Calculated properties

compound	space group	functional	remark	result
Cs2Pd3Se4	Fmmm, #69	r2SCAN+rVV10	-	unit-cell volume (36 atoms) 1015 Å³; volume per atom 28.20 Å³
MgCu2TiO4	P-6m2, #187	DFT-PBE	-	unit-cell volume 92.89 Å³; number of atoms in the cell 8
Cs	Im-3m, #229	PET-OMAD-S (machine-learned potential)	-	unit-cell volume 216.1 Å³; number of atoms in the cell 2; volume per atom 108.1 Å³
CuAlSTe	I2_12_12_1, #24	DFT (r2SCAN)	-	unit-cell volume 361.7 Å³; number of atoms in the cell 16
Y2Mn3FeSi4	P-4m2, #115	DFT (r2SCAN)	doubtful	unit-cell volume (Z = 1) 156.7 Å³
BaSrZr2O6	Amm2, #38	rigid-ion Morse (force field)	doubtful	unit-cell volume (20 atoms) 291.6 Å³
La8As4Sb3P	I4/mmm, #139	DFT (r2SCAN)	-	unit-cell volume 1011 Å³; number of formula units Z 2
LiAgCuTaTe4	P222	DFT (r2SCAN)	-	unit-cell volume 252.3 Å³; number of formula units Z 1